DFT results

compound, symmetry, functional, result
Zn4AgAu5, "P4/mmm, no. 123", PET-MAD-S 1.6 (machine-learned potential), conventional cell volume (Z = 1) 160.5 Å³
Li2O, Pn-3m, PBE+D3(BJ), conventional cell volume 72.06 Å³; number of atoms in the cell 6